First-principles data

chalcopyrite InGaAs$_2$, V$_{\mathrm{As}}$; HSE06; charge-state transition level (+/0) referenced to the VBM 0.86 eV; charge-state transition level (+/0) under the CBM 0.00 eV
β-WSi$_2$, In$_{\mathrm{Si}}$; DD-RSH-CAM; charge-state transition level (0/−) referenced to the VBM 0.00 eV; charge-state transition level (0/−) under the CBM 0.26 eV
CdP$_2$ (Pna2$_1$), V$_{\mathrm{P}}$, site 4a at 0.01 0.73 0.15; HSE06; charge-state transition level (+/0) referenced to the VBM 1.03 eV; charge-state transition level (+/0) under the CBM 1.08 eV; charge-state transition level (0/−) referenced to the VBM 1.12 eV; charge-state transition level (0/−) under the CBM 1.00 eV; charge-state transition level (−/2−) referenced to the VBM 1.98 eV; charge-state transition level (−/2−) under the CBM 0.13 eV
orthorhombic perovskite CaHfS$_3$, Nb$_{\mathrm{Hf}}$; DD-RSH-CAM; charge-state transition level (+/0) referenced to the VBM 1.32 eV; charge-state transition level (+/0) under the CBM 1.26 eV; charge-state transition level (0/−) referenced to the VBM 1.79 eV; charge-state transition level (0/−) under the CBM 0.78 eV; charge-state transition level (−/2−) referenced to the VBM 2.35 eV; charge-state transition level (−/2−) under the CBM 0.22 eV
sulvanite-type Cu$_3$TaS$_4$, F$_{\mathrm{S}}$; r2SCAN with HSE06 band edges; charge-state transition level (+/0) referenced to the VBM 2.00 eV; charge-state transition level (+/0) under the CBM 0.92 eV; charge-state transition level (0/−) referenced to the VBM 2.54 eV; charge-state transition level (0/−) under the CBM 0.38 eV
CdZnS2 (Pmc21), interstitial Cd; HSE06 (remark: further charges may be stable); charge-state transition level (2+/+) referenced to the VBM 2.01 eV; charge-state transition level (2+/+) under the CBM 0.61 eV; charge-state transition level (+/0) referenced to the VBM 2.15 eV; charge-state transition level (+/0) under the CBM 0.46 eV
α-quartz SiO$_2$, Ge$_{\mathrm{Si}}$–S$_{\mathrm{O}}$ pair; HSE06 (remark: Ge_Si–S_O(+3) may not be converged; the host may rearrange around Ge_Si–S_O(+3)); charge-state transition level (3+/+) referenced to the VBM 0.47 eV; charge-state transition level (3+/+) under the CBM 7.32 eV
InAl2As3 (Cc), Sn on In's site; r2SCAN+rVV10 with HSE06 band edges; charge-state transition level (+/0) referenced to the VBM 1.72 eV; charge-state transition level (+/0) under the CBM 0.31 eV; charge-state transition level (0/−) referenced to the VBM 1.94 eV; charge-state transition level (0/−) under the CBM 0.09 eV
Ba2Hf3O8 (C2/m), O vacancy, site 8j at 0.09 0.22 0.89; DD-RSH-CAM; charge-state transition level (−/2−) referenced to the VBM 7.10 eV; charge-state transition level (−/2−) under the CBM 0.16 eV
AgCuZnSnSe4 (I-4), Al on Zn's site; r2SCAN+rVV10 with HSE06 band edges; charge-state transition level (+/0) referenced to the VBM 0.78 eV; charge-state transition level (+/0) under the CBM 0.01 eV
YOF (Pnma), N$_{\mathrm{O}}$; DD-RSH-CAM; charge-state transition level (3+/2+) referenced to the VBM 2.83 eV; charge-state transition level (3+/2+) under the CBM 5.68 eV; charge-state transition level (0/−) referenced to the VBM 3.81 eV; charge-state transition level (0/−) under the CBM 4.70 eV
Ag$_3$AuSe$_2$ (I4$_1$32), H$_{\mathrm{i}}$; r2SCAN with HSE06 band edges; charge-state transition level (+/0) referenced to the VBM 0.88 eV; charge-state transition level (+/0) under the CBM 0.01 eV
bixbyite In$_2$O$_3$, Hf$_{\mathrm{In}}$–Zn$_{\mathrm{In}}$ pair; PBE0; charge-state transition level (+/0) referenced to the VBM 0.85 eV
CdZnTe$_2$ (Cm), Cd$_{\mathrm{i}}$; HSE06; charge-state transition level (2+/+) referenced to the VBM 0.84 eV; charge-state transition level (2+/+) under the CBM 1.00 eV; charge-state transition level (+/0) referenced to the VBM 1.11 eV; charge-state transition level (+/0) under the CBM 0.73 eV
amorphous O-Ta (28.6 at.% Ta, balance O), Pt$_{\mathrm{Ta}}$, mean over sites; r2SCAN (remark: the same calculation in HSE06 failed its lab check; a learned potential made the glass); charge-state transition level (0/−) referenced to the VBM 0.95 eV; charge-state transition level (−/2−) referenced to the VBM 2.30 eV; charge-state transition level (2−/3−) referenced to the VBM 2.12 eV; charge-state transition level (3−/4−) referenced to the VBM 3.43 eV; charge-state transition level (−/3−) referenced to the VBM 2.21 eV
O3-NaRhO₂, Na-site Ho; r2SCAN with HSE06 band edges (remark: further charges may be stable; 4f levels left out); charge-state transition level (2+/+) referenced to the VBM 2.00 eV; charge-state transition level (2+/+) under the CBM 1.22 eV